Simulation summary

SnCdCu2Te3S (Cm) by r2SCAN with spin–orbit coupling (remark: The undoped crystal's own electrons and holes change the coefficient by 10 μV/K or more up to 10¹⁸ per cm³ at 300 K, up to 10¹⁹ at 600 K and up to 10²⁰ at 900 K, and the second set's often at heavier doping and lower temperature too. Those values, of which some even have their sign reversed, hang on the gap, and on giving electrons and holes the same relaxation time. r2SCAN usually makes a gap too narrow. HSE06 gives these bands a gap of 0.62 eV) -> undoped conductivity over relaxation time (third, 300 K) 0.085 ×10¹⁸ per Ω m s, undoped conductivity over relaxation time (third, 600 K) 0.81 ×10¹⁸ per Ω m s, undoped conductivity over relaxation time (third, 900 K) 2.3 ×10¹⁸ per Ω m s
InScSe2 (R3m) by HSE06 with spin–orbit coupling -> undoped conductivity over relaxation time (300 K) 0.0021 ×10¹⁸ per Ω m s, undoped conductivity over relaxation time (600 K) 0.19 ×10¹⁸ per Ω m s, undoped conductivity over relaxation time (900 K) 1.1 ×10¹⁸ per Ω m s
InAlTe2 (I4/mcm) by HSE06 with spin–orbit coupling -> undoped conductivity over relaxation time (300 K) 0.045 ×10¹⁸ per Ω m s, undoped conductivity over relaxation time (600 K) 0.68 ×10¹⁸ per Ω m s, undoped conductivity over relaxation time (900 K) 2.1 ×10¹⁸ per Ω m s
orthorhombic CuS (Cmcm) by r2SCAN with spin–orbit coupling (remark: The undoped crystal's own electrons and holes change the coefficient by 10 μV/K or more up to 10²¹ per cm³ at 300 K, up to 10²¹ at 600 K and up to 10²¹ at 900 K, and the second set's often at heavier doping and lower temperature too. Those values hang on the overlap, and on giving electrons and holes the same relaxation time. r2SCAN can close a real gap. HSE06 gives these bands no gap) -> undoped conductivity over relaxation time (c, 300 K) 34 ×10¹⁸ per Ω m s, undoped conductivity over relaxation time (c, 600 K) 34 ×10¹⁸ per Ω m s, undoped conductivity over relaxation time (c, 900 K) 34 ×10¹⁸ per Ω m s
SnAg2TeSe2 (Cmc2_1) by HSE06 with spin–orbit coupling -> undoped conductivity over relaxation time (600 K) 0.0069 ×10¹⁸ per Ω m s, undoped conductivity over relaxation time (900 K) 0.095 ×10¹⁸ per Ω m s
CdHgO2 (R-3m) by r2SCAN with spin–orbit coupling (remark: The undoped crystal's own electrons and holes change the coefficient by 10 μV/K or more up to 10¹⁹ per cm³ at 900 K, and the second set's often at heavier doping and lower temperature too. Those values hang on the gap, and on giving electrons and holes the same relaxation time. r2SCAN usually makes a gap too narrow. HSE06 gives these bands a gap of 1.96 eV) -> undoped conductivity over relaxation time (600 K) 0.0012 ×10¹⁸ per Ω m s, undoped conductivity over relaxation time (900 K) 0.046 ×10¹⁸ per Ω m s
BaCdSbF (P4/nmm) by HSE06 with spin–orbit coupling -> undoped conductivity over relaxation time (a, 600 K) 0.014 ×10¹⁸ per Ω m s, undoped conductivity over relaxation time (a, 900 K) 0.20 ×10¹⁸ per Ω m s, undoped conductivity over relaxation time (c, 600 K) 0.00043 ×10¹⁸ per Ω m s, undoped conductivity over relaxation time (c, 900 K) 0.0046 ×10¹⁸ per Ω m s
anti-K2NiF4-type Ba4As2O by r2SCAN with spin–orbit coupling (remark: The undoped crystal's own electrons and holes change the coefficient by 10 μV/K or more up to 10¹⁸ per cm³ at 900 K, and the second set's often at heavier doping and lower temperature too. Those values hang on the gap, and on giving electrons and holes the same relaxation time. r2SCAN usually makes a gap too narrow. HSE06 gives these bands a gap of 1.13 eV) -> undoped conductivity over relaxation time (a, 600 K) 0.00080 ×10¹⁸ per Ω m s, undoped conductivity over relaxation time (a, 900 K) 0.029 ×10¹⁸ per Ω m s, undoped conductivity over relaxation time (c, 600 K) 0.00020 ×10¹⁸ per Ω m s, undoped conductivity over relaxation time (c, 900 K) 0.0073 ×10¹⁸ per Ω m s
Pt2KSe3 (R-3m) by r2SCAN with spin–orbit coupling (remark: The undoped crystal's own electrons and holes change the coefficient by 10 μV/K or more up to 10¹⁹ per cm³ at 900 K, and the second set's often at heavier doping and lower temperature too. Those values, of which some even have their sign reversed, hang on the gap, and on giving electrons and holes the same relaxation time. r2SCAN usually makes a gap too narrow. HSE06 gives these bands a gap of 1.44 eV) -> undoped conductivity over relaxation time (a, 600 K) 0.0019 ×10¹⁸ per Ω m s, undoped conductivity over relaxation time (a, 900 K) 0.068 ×10¹⁸ per Ω m s, undoped conductivity over relaxation time (c, 600 K) 0.0012 ×10¹⁸ per Ω m s, undoped conductivity over relaxation time (c, 900 K) 0.038 ×10¹⁸ per Ω m s
SnCa3Sr3S8 (R-3m) by r2SCAN with spin–orbit coupling -> undoped conductivity over relaxation time (a, 900 K) 0.00078 ×10¹⁸ per Ω m s, undoped conductivity over relaxation time (c, 900 K) 0.00071 ×10¹⁸ per Ω m s
NbIrSn (F-43m) by r2SCAN with spin–orbit coupling (remark: The undoped crystal's own electrons and holes change the coefficient by 10 μV/K or more up to 10¹⁸ per cm³ at 600 K and up to 10¹⁹ at 900 K, and the second set's often at heavier doping and lower temperature too. Those values, of which some even have their sign reversed, hang on the gap, and on giving electrons and holes the same relaxation time. HSE06 gives these bands a gap of 1.24 eV) -> undoped conductivity over relaxation time (600 K) 0.0053 ×10¹⁸ per Ω m s, undoped conductivity over relaxation time (900 K) 0.14 ×10¹⁸ per Ω m s
ZnSrPF (P4/nmm) by r2SCAN with spin–orbit coupling (remark: The undoped crystal's own electrons and holes change the coefficient by 10 μV/K or more up to 10¹⁸ per cm³ at 900 K, and the second set's often at heavier doping and lower temperature too. Those values hang on the gap, and on giving electrons and holes the same relaxation time. r2SCAN usually makes a gap too narrow. HSE06 gives these bands a gap of 1.69 eV) -> undoped conductivity over relaxation time (a, 600 K) 0.00018 ×10¹⁸ per Ω m s, undoped conductivity over relaxation time (a, 900 K) 0.014 ×10¹⁸ per Ω m s, undoped conductivity over relaxation time (c, 600 K) 8.1e-06 ×10¹⁸ per Ω m s, undoped conductivity over relaxation time (c, 900 K) 0.00047 ×10¹⁸ per Ω m s